DFT results

[r²SCAN] intermetallic HfRhAu (space group #129): elastic tensor component C11 = 206 GPa, elastic tensor component C12 = 182 GPa, elastic tensor component C13 = 136 GPa, elastic tensor component C33 = 260 GPa, elastic tensor component C44 = 55.1 GPa, elastic tensor component C66 = 107 GPa
[r²SCAN] WSeS (space group P-3m1): hole Fröhlich polaron binding energy = 0.4 meV, large-polaron binding energy for electrons = 0.3 meV